According to r2SCAN+rVV10, CoPt₂IrTe₆ (space group P2/m, no. 10) has a net magnetic moment of 1.43 μB/formula unit.